Simulation summary

Crystal & Theory & Remark & Result \\
\hline
SrS$_2$(001) contacted by PtSn(10$\bar{1}$1) & r²SCAN+rVV10 with HSE06 band edges & this method failed a lab check: a barrier's change between two metals on one substrate & electron barrier 1.96 eV; hole barrier 0.42 eV \\
Hf$_3$Ni gate on HfO$_2$ & r²SCAN with HSE06 band edges & a learned potential made the glass; doubtful & hole barrier 4.386 eV \\